At the r2SCAN+U level, Co6O12H5 (space group P-1) shows a density of 4.97 g cm⁻³ and an energy relative to the most stable decomposition products of 36 meV/atom.
According to r2SCAN+rVV10, a face-centered cubic gold(111)/tetragonal dysprosium oxytelluride (103) stack has a minimum atom–atom distance between film and substrate of 2.39 Å and an interfacial dipole shift of 1.42 eV.